Q: What does PET-MAD-S 1.6 (machine-learned potential) give for CdHgZn4S2Te4 in C222?
A: The unit-cell volume (Z = 2) is 655.7 Å³.

Q: What does r2SCAN+rVV10 give for Sc$_2$Se$_3$ (scandium(III) selenide) in R-3m, rhombohedral?
A: The unit-cell volume (hexagonal axes, Z = 3) is 363.9 Å³.

Task: estimate the EAM (force field) result for intermetallic TaPd$_6$Al in P4/mmm, tetragonal.
Answer: unit cell volume (Z = 1) 123.6 Å³

Task: estimate the OFR2 result for Pd2In in Fd-3m.
Answer: conventional cell volume (Z = 8) 415.3 Å³

Task: estimate the r²SCAN result for Er$_3$InS$_6$ (erbium indium sulfide) in Cmc2$_1$, orthorhombic.
Answer: conventional cell volume (Z = 4) 918.0 Å³

Q: What does r2SCANh give for SrGa2O3S in R-3?
A: The unit cell volume (hexagonal axes, 42 atoms) is 680.0 Å³.

Task: estimate the r²SCAN result for Sc$_2$MnPt$_3$Si$_4$ (scandium manganese platinum silicide) in P-4m2, tetragonal.
Answer: volume of the conventional unit cell (10 atoms) 160.3 Å³

Q: What does r2SCAN+rVV10 give for Sr$_3$CaBr$_8$ (strontium calcium bromide) in R-3m, rhombohedral?
A: The cell volume (hexagonal axes) is 1263 Å³, the number of formula units Z is 3 and the volume per atom is 35.08 Å³.

Task: estimate the PET-OMAD-S (machine-learned potential) result for Ti$_5$V$_3$N$_2$ (titanium vanadium nitride) in I4/mmm, tetragonal.
Answer: unit cell volume 262.7 Å³ and number of formula units Z 2

Q: What does r²SCAN give for intermetallic Ta$_2$Au$_2$In in I4/mmm, tetragonal?
A: The cell volume V (10 atoms) is 187.5 Å³.

Task: estimate the SevenNet-l3i5 (machine-learned potential) result for CsYS2 in P63/mmc.
Answer: unit-cell volume 236.7 Å³ and number of formula units Z 2

Task: estimate the r²SCAN result for BaAg$_2$TiSe$_4$ (barium silver titanium selenide) in P2/c, monoclinic.
Answer: volume of the unit cell (16 atoms) 478.2 Å³